Calculated properties

SevenNet-l3i5 (machine-learned potential) run on orthorhombic ordered Ge0.3Si0.7 (Imm2, No. 44), under uniaxial strain of +1% in the [010] direction finished: total energy per atom referenced to zero strain = 0.748 meV/atom, axial stress under uniaxial loading (tensile positive) = 1.124 GPa
DFT (r2SCAN) run on monoclinic Sc5GaN6 (C2/m, No. 12), +3% (001) biaxial strain, out-of-plane dimension fixed (remark: doubtful: two programs disagree under PBEsol) finished: total energy per atom referenced to zero strain = 30.97 meV/atom
DFT (PBEsol) run on α-tungsten trioxide (P4/nmm, No. 129), +0.75% shear, axes [001] and [100] finished: total energy per atom referenced to zero strain = 0.146 meV/atom, shear stress = 0.450 GPa
PET-OMat-S (machine-learned potential) run on Chevrel-phase UMo6S8, +1% equibiaxial strain in (10-10) finished: total energy per atom referenced to zero strain = 2.225 meV/atom, mean in-plane stress σ∥ (positive = tensile) = 1.892 GPa